Simulation summary

formula, space group, functional, result
CuFeCoSn2, Pmma, PBEsol, cell volume V 150.4 Å³; number of atoms in the cell 10; volume per atom 15.04 Å³
Be3Cd3SeTe5, P3m1, PBEsol, unit-cell volume (Z = 1) 322.8 Å³; volume per atom 26.90 Å³